Simulation summary

crystal; symmetry; case; theory; remark; result
C₁₄H₉Cl₃N₂; P1̄; -; HSE06; -; "calculated least direct gap 4.42 eV; calculated band gap with spin-orbit coupling 4.40 eV"
RbCl(100) (Fm3̄m)/MgSe₂(100) (Pa3̄) interface; -; -; r2SCAN+rVV10 with HSE06 band edges; -; "valence offset (film less substrate) -2.10 eV; conduction offset (film less substrate) 1.53 eV"
MgCd2O3; Cc; -; r2SCAN; -; "mean on site force constant (Mg) 204 N/m; mean on site force constant (Cd) 148 N/m; mean on site force constant (O) 174 N/m"
SrTa₂O₆; Pbcn; fluorine-for-oxygen substitution (F_O); the study of a defect in HSE06 (on r2SCAN's structures); -; "dopant donor level below the conduction-band bottom, by HSE06 1.11 eV; defect's acceptor level by HSE06, above the valence-band top 4.88 eV; defect's deepest level by HSE06, from the nearer band edge 1.11 eV"
CuAlSeS; Cc; -; r2SCAN; -; "mean Bader charge (Cu) 0.48 e; mean Bader charge (Al) 2.28 e; mean Bader charge (Se) -1.32 e; mean Bader charge (S) -1.43 e"
C₁₂H₁₇OP; P2₁; -; r2SCAN+rVV10; -; "electrons per atom (filled shells, O 2p) 5.0; band centre from the valence band top (filled shells, O 2p) -1.64 eV"
GaSb(110) (F4̄3m)/AlP(110) (F4̄3m) interface; -; -; r2SCAN+rVV10 with HSE06 band edges; -; "valence offset (film less substrate) 1.32 eV; conduction offset (film less substrate) -0.33 eV"
VMo₄Si₃; I4/mcm; -; r2SCAN; -; "interband ε2 (3 eV) 21; interband ε2 (5 eV) 11"
Hf₂RuIr; P4/mmm; -; r2SCAN; -; "colour CIELAB (L*) 72; colour CIELAB (a*) 7; colour CIELAB (b*) 2; colour CIELAB (C*) 7"
LuSi2NbO8; I-4; -; PBEsol; -; "lowest optical phonon at the zone centre (negative if imaginary) 153.0 cm⁻¹; mean electronic relative permittivity 4.981; mean lattice thermal conductivity at 300 K 9.732 W/(m K); lattice thermal conductivity across the c axis at 300 K 11.25 W/(m K); lattice thermal conductivity along the c axis at 300 K 6.697 W/(m K); mean lattice thermal conductivity at 300 K with a single isotope of each element 9.744 W/(m K)"
LiScS2; R-3m; at 300 K; r2SCAN; -; "cubic forces at classical thermal displacements percent of harmonic 19; four phonon percent of heat carrying phonons scattering 18; tunnelling percent of conductivity 4"
BaSb2; P21/m; -; r2SCAN+SOC; The undoped crystal's own electrons and holes change the coefficient by 10 μV/K or more up to 10²⁰ per cm³ at 300 K, up to 10²⁰ at 600 K and up to 10²⁰ at 900 K, and the second set's often at heavier doping and lower temperature too. Those values, of which some even have their sign reversed, hang on the overlap, and on giving electrons and holes the same relaxation time. r2SCAN can close a real gap; "undoped conductivity over relaxation time (best conducting, 300 K) 15 ×10¹⁸ per Ω m s; undoped conductivity over relaxation time (best conducting, 600 K) 23 ×10¹⁸ per Ω m s; undoped conductivity over relaxation time (best conducting, 900 K) 35 ×10¹⁸ per Ω m s; undoped conductivity over relaxation time (second, 300 K) 11 ×10¹⁸ per Ω m s; undoped conductivity over relaxation time (second, 600 K) 14 ×10¹⁸ per Ω m s; undoped conductivity over relaxation time (second, 900 K) 18 ×10¹⁸ per Ω m s"
CaB2; P6/mmm; -; isotropic Eliashberg theory in PBEsol; -; superconducting temperature by isotropic Eliashberg theory 16.9 K
A-type Pr2O3; P-3m1; at 600 K; r2SCAN; -; "frequency below which heat is carried (50%) 69 cm-1; frequency below which heat is carried (90%) 342 cm-1"
laurionite-type Pb(OH)I; -; -; r2SCAN; -; r2SCAN gap without the coupling 3.24 eV
PuBr3-type DyCl₃; -; hole transport; r2SCAN+SOC; -; "highest power factor over relaxation time (300 K) 8.3 ×10¹⁰ W/(m K² s); highest power factor over relaxation time (600 K) 20 ×10¹⁰ W/(m K² s); highest power factor over relaxation time (900 K) 32 ×10¹⁰ W/(m K² s)"